Computed values

- Ba5Zr2P3 in P21/c: r2SCAN volume of the conventional unit cell (Z = 4) 1637 Å³, volume per atom 40.92 Å³